Computed values

YCu2In (space group P6_3/mmc) was studied in r2SCAN meta-GGA (remark: metallic, and in good metals electrons carry most of the heat), where its bulk over shear modulus equals 2.19, its longitudinal sound speed equals 4.47 km/s, its transverse sound speed equals 2.38 km/s, its mean sound speed equals 2.66 km/s, its Debye temperature equals 299 K and its minimum lattice thermal conductivity equals 0.73 W/(m K).
Tl2BaCdF6 (space group P2_1/c) was studied in r2SCAN meta-GGA, where its field gradient Vzz (Cd) equals 2.68 ×10²¹ V/m² and its field gradient's asymmetry (Cd) equals 0.83.
Within r2SCAN meta-GGA, Sc3Pt2Au (space group P4/mmm) is found to have an interband ε2 (0.5 eV) of 42, an interband ε2 (0.75 eV) of 23, an interband ε2 (1 eV) of 13, an interband ε2 (1.25 eV) of 8.7, an interband ε2 (1.5 eV) of 6.3 and an interband ε2 (2 eV) of 5.2.
Within DFT-LDA, the neutral point defect Si_Ge in Sc3Ni4Ge2Si2 (space group Immm) (33 atoms/cell) is found to have a density of states within about 0.4 eV of the Fermi level of 0.536 states/eV per atom.
o-P2O5 was studied in HSE06 hybrid DFT, where its calculated smallest direct gap equals 7.430 eV.
RbNaHgF6 (space group P312) (with the lattice vectors of CsNaHgF6) was studied in HSE06 hybrid DFT, where its calculated band gap equals 0.0 eV.
FrNa2PS4 (space group I-42m) was studied in r2SCAN+rVV10, where its formation energy equals -1.1 eV per atom.
P on C's site next to a vacancy of C in C (space group Fd-3m) was studied in HSE06 hybrid DFT, where its binding energy (positive if they attract) (Fermi level at the valence band's top) equals 2.73 eV, its binding energy (positive if they attract) (Fermi level at mid-gap) equals 7.47 eV, its binding energy (positive if they attract) (Fermi level at the conduction band's bottom) equals 9.12 eV and its binding energy (positive if they attract) (between neutral defects) equals 8.36 eV.
Free carriers (electrons) in Sn2(PO4)Cl (space group Ama2) was studied in r2SCAN + SOC, where its highest power factor over relaxation time (300 K) equals 9.6 ×10¹⁰ W/(m K² s), its highest power factor over relaxation time (600 K) equals 27 ×10¹⁰ W/(m K² s) and its highest power factor over relaxation time (900 K) equals 40 ×10¹⁰ W/(m K² s).
The point defect C_P in AsP5 (space group Cm) (2a position (0.6, 0, 0.7), optimal growth conditions for forming this defect) was studied in r2SCAN+rVV10 with HSE06 band edges, where its formation energy with Fermi level at valence band top (charge 0) equals 2.14 eV and its formation energy with Fermi level at valence band top (charge -1) equals 2.20 eV.
Within r2SCAN meta-GGA, Ca6Ag2AuN (space group P2_1/c) is found to have a formation energy of -0.5 eV per atom.
HfNi5 (space group Cmmm) was studied in r2SCAN meta-GGA, where its magnon bandwidth equals 374 meV.
Within r2SCAN+U, perovskite CaMoO3 is found to have a shear modulus of 86 GPa and a Young's modulus of 222 GPa.
Within Boltzmann equation in r2SCAN+rVV10, Be2GeS4 (space group I-4) (temperature: 300) is found to have a mean lattice thermal conductivity in r2SCAN with dispersion forces at 300 K of 24.8 W/(m K), a lattice thermal conductivity in its worst direction at 300 K by the Boltzmann equation in r2SCAN of 23.41 W/(m K), a ratio of the best direction's lattice thermal conductivity to the worst's at 300 K by the Boltzmann equation in r2SCAN of 1.09, a mean width of the phonons, as a share of their frequency, at 300 K by the Boltzmann equation in r2SCAN of 0.55 % and a share of the lattice thermal conductivity that is tunnelling between modes at 300 K by the Boltzmann equation in r2SCAN of 0.28 %.
BaHCl (space group P4/nmm) was studied in r2SCAN meta-GGA, where its highest zone-centre vibration of the computed cell equals 894.8 cm⁻¹.
Within r2SCAN meta-GGA, thortveitite-type In2Si2O7(110) (top layer 2 O, then In, from the bulk band edges) is found to have a surface ionization energy of 7.8 eV.
Within HSE06 hybrid DFT, a 2D sheet of SiP is found to have an ionization energy of 6.4 eV.
ZrVB4 (space group P6/mmm) was studied in r2SCAN meta-GGA, where its field gradient Vzz (Zr) equals 4.75 ×10²¹ V/m², its field gradient's asymmetry (Zr) equals 0.00, its quadrupole coupling size (Zr) equals 20.2 MHz, its highest NQR line (Zr) equals 6.06 MHz, its field gradient Vzz (V) equals -0.34 ×10²¹ V/m² and its field gradient's asymmetry (V) equals 0.00.
Ta2InAl (space group I-4m2) (on the lattice of Zr2InAl) was studied in r2SCAN meta-GGA, where its mean distance to the nearest neighbour equals 2.947 Å and its mean distance from the Ta site to its 12 nearest neighbours equals 3.116 Å.
Within r2SCAN+rVV10, BiSc6Te5 (space group C2/m) is found to have a volume of 25 Å³ per atom.
BaZnOTe (space group P6_3mc) was studied in r2SCAN+rVV10, where its quadrupole coupling size (Zn) equals 21.5 MHz, its highest NQR line (Zn) equals 6.44 MHz, its field gradient Vzz (O) equals 5.93 ×10²¹ V/m², its field gradient's asymmetry (O) equals 0.00, its quadrupole coupling size (O) equals 3.67 MHz and its highest NQR line (O) equals 1.10 MHz.
ScNbFe2 (space group P4/mmm) was studied in r2SCAN meta-GGA, where its states at the Fermi level equals 0.32 per eV per atom.
Ca3Au4Ge2 (space group C2/m) was studied in r2SCAN meta-GGA, where its bulk modulus equals 69 GPa.
Within r2SCAN+rVV10, gold(III) oxide (010) (Fdd2)/strontium titanate (110) (Pm-3m) is found to have a work of separation of 2.14 J/m², a shortest distance across of 1.99 Å and an interface dipole of 1.02 eV.
Ni4Ga3Si (space group R3) was studied in r2SCAN meta-GGA, where its field gradient Vzz (Ga) equals -5.43 ×10²¹ V/m², its field gradient's asymmetry (Ga) equals 0.12, its quadrupole coupling size (Ga) equals 22.5 MHz, its highest NQR line (Ga) equals 11.3 MHz, its field gradient Vzz (Si) equals -3.69 ×10²¹ V/m² and its field gradient's asymmetry (Si) equals 0.00.
Li6PaO6 (space group R-3m) was studied in r2SCAN meta-GGA, where its mean Bader basin volume (Li) equals 3.1 Å³, its mean Bader basin volume (Pa) equals 15.9 Å³ and its mean Bader basin volume (O) equals 18.8 Å³.
Zn on Cu's site in AgCuZnSiTe4 (space group I-4) (in the growth that favours it most) was studied in r2SCAN+rVV10 with HSE06 band edges (remark: further charges may be stable), where its formation energy with Fermi level in mid gap equals 0.61 eV.
Within HSE06 hybrid DFT, Cs2AgHCl6 (space group P4_2/mnm) is found to have a calculated band gap of 1.9 eV.
Mg2RuO4 (space group Fd-3m) (temperature: 300) was studied in r2SCAN meta-GGA, where its lattice thermal conductivity in its best direction at 300 K by the Boltzmann equation in r2SCAN equals 9.84 W/(m K), its mean lattice thermal conductivity with one isotope of each element at 300 K by the Boltzmann equation in r2SCAN equals 10.02 W/(m K), its share of the heat-carrying phonons' scattering that is by four-phonon collisions at 300 K by the Boltzmann equation in r2SCAN equals 14.7 %, its free path beyond which half of the heat is carried at 300 K by the Boltzmann equation in r2SCAN equals 17.1 nm, its lattice thermal conductivity along a at 300 K by the Boltzmann equation in r2SCAN equals 9.84 W/(m K) and its lattice thermal conductivity along b at 300 K by the Boltzmann equation in r2SCAN equals 9.84 W/(m K).
Within r2SCAN meta-GGA, a-GeO2-ZnO-SiO2 (molar ratio 82:13:5) (remark: a learned potential made the glass) is found to have a static dielectric constant of 6.958.
Within r2SCAN meta-GGA, Ti4CrIn3 (space group P4/mmm) is found to have a states at the Fermi level per eV per atom of its element (Ti 3d) of 0.85, a states at the Fermi level per eV per atom of its element (Cr 3d) of 0.40, a states at the Fermi level per eV per atom of its element (In 5s) of 0.010 and a states at the Fermi level per eV per atom of its element (In 5p) of 0.16.
Within DFT (PBEsol), RbCdYF6 (space group P312) is found to have a volume of 20 Å³ per atom.